{"compound": "Ca₃Ti₂O₇(100) on top of arsenic telluride (001)", "method": "r²SCAN+rVV10", "ideal work of separation (W_sep) [J/m^2]": 0.517, "minimum distance across the interface d_min [Å]": 1.79, "dipole-induced potential shift at the interface [eV]": -1.87}
{"compound": "Y₂MoO₃(SeO₃)₃", "space_group": "P1̄", "method": "r²SCAN + spin-orbit coupling", "r2SCAN-calculated gap including spin-orbit effects [eV]": 3.21}
{"compound": "cubic tin dioxide", "space_group": "Pa3̄", "system": "(201) face", "method": "r2SCAN", "specific surface energy [J/m^2]": 1.49}
{"compound": "ZnSO4", "space_group": "Pnma", "system": "(110) surface, ending in O over O and O", "method": "r2SCAN", "vertical relaxation of surface oxygen (negative towards the centre of the slab) [Å]": 0.01}
{"compound": "Ga₃Al₃N₂As₄", "space_group": "P3m1", "method": "LDA", "calculated bandgap [eV]": 0.00}
{"compound": "Li₂UBr₆", "space_group": "C2/m", "method": "r²SCAN+U", "energy above hull (E_hull) [meV per atom]": 22, "ρ_calc [g/cm³]": 4.47}
{"compound": "Ba₇MgRu₁₆O₄₈", "space_group": "P31m", "method": "r2SCAN", "maximum magnetic moment on an individual atom [μ_B]": 1.39, "μ_0M_s [T]": 0.00, "ferromagnetic stabilization energy relative to the lowest competing magnetic order [meV per magnetic atom]": -242}
{"compound": "SrPaNb₂O₈", "space_group": "I4̄", "method": "HSE06", "highest Pa on-site moment magnitude within atom-centered spheres [μ_B]": 0.83}